{"formula": "C₄H₅CuN₂S₃", "sg": "P2₁/c, monoclinic", "xc": "r2SCAN+rVV10", "in-plane m_e* [m₀]": 4.6, "density of states effective mass for electrons [m₀]": 4.5, "N_c at 300 K [cm⁻³]": 2.4e+20, "energy separation to the next conduction band [eV]": 0.00, "hole mass [m₀]": 1.6, "in-plane hole effective mass [m₀]": 1.2}
{"formula": "AlAuTe₂", "sg": "Cc, monoclinic", "xc": "r2SCAN+rVV10", "in-plane m_e* [m₀]": 0.36, "density of states effective mass for electrons [m₀]": 0.67, "N_c at 300 K [cm⁻³]": 1.4e+19, "energy separation to the next conduction band [eV]": 0.37, "hole mass [m₀]": 0.35, "in-plane hole effective mass [m₀]": 0.30}
{"formula": "Zn(H₂PO₄)₂·2H₂O", "sg": "P2₁/c, monoclinic", "xc": "r2SCAN+rVV10", "in-plane m_e* [m₀]": 0.48, "density of states effective mass for electrons [m₀]": 0.49, "N_c at 300 K [cm⁻³]": 8.6e+18, "energy separation to the next conduction band [eV]": 1.65, "hole mass [m₀]": 4.4, "in-plane hole effective mass [m₀]": 3.3}
{"formula": "Zr2Se3S3", "sg": "Pm", "xc": "r2SCAN+rVV10", "in-plane m_e* [m₀]": 0.54, "density of states effective mass for electrons [m₀]": 1.1, "N_c at 300 K [cm⁻³]": 3e+19, "energy separation to the next conduction band [eV]": 0.34, "hole mass [m₀]": 0.52, "in-plane hole effective mass [m₀]": 0.36}
{"formula": "lepidocrocite (FeHO₂)", "sg": "Cmc2₁, orthorhombic", "xc": "r2SCAN+U+rVV10", "in-plane m_e* [m₀]": 2.3, "density of states effective mass for electrons [m₀]": 7.0, "N_c at 300 K [cm⁻³]": 4.7e+20, "spacing of the two lowest conduction bands in the spin channel of the CBM [eV]": 0.02, "hole mass [m₀]": 2.4, "in-plane hole effective mass [m₀]": 1.7}
{"formula": "Cl₂F₂Tl₂Zn", "sg": "C2/m, monoclinic", "xc": "r2SCAN+rVV10", "in-plane m_e* [m₀]": 0.41, "density of states effective mass for electrons [m₀]": 0.70, "N_c at 300 K [cm⁻³]": 1.5e+19, "energy separation to the next conduction band [eV]": 0.49, "hole mass [m₀]": 1.4, "in-plane hole effective mass [m₀]": 1.3}
{"formula": "I₆PuSc₂", "sg": "C2/m, monoclinic", "xc": "r2SCAN+rVV10", "in-plane m_e* [m₀]": 3.8, "density of states effective mass for electrons [m₀]": 6.6, "N_c at 300 K [cm⁻³]": 4.3e+20, "spacing of the two lowest conduction bands in the spin channel of the CBM [eV]": 0.00, "hole mass [m₀]": 1.5, "in-plane hole effective mass [m₀]": 2.1}
{"formula": "Cl₈In₂Zn", "sg": "C2/m, monoclinic", "xc": "r2SCAN+rVV10", "in-plane m_e* [m₀]": 0.46, "density of states effective mass for electrons [m₀]": 0.47, "N_c at 300 K [cm⁻³]": 8e+18, "energy separation to the next conduction band [eV]": 0.84, "hole mass [m₀]": 3.6, "in-plane hole effective mass [m₀]": 5.0}